DFT results

Within DFT (r2SCAN), ZrNbC2 in R-3m is found to have a volume of the conventional unit cell (hexagonal axes) of 144.9 Å³ and a number of atoms in the cell of 12.
Within SevenNet-0 (machine-learned potential), Au7Fe in I4/mmm is found to have a volume of the conventional unit cell (Z = 2) of 277.6 Å³ and a volume per atom of 17.35 Å³.